Computed values

| Compound | Symmetry | Method | Bulk modulus K [GPa] |
|---|---|---|---|
| V-Ga compound V<sub>13</sub>Ga<sub>3</sub> | Amm2, No. 38 | r2SCAN | 143 |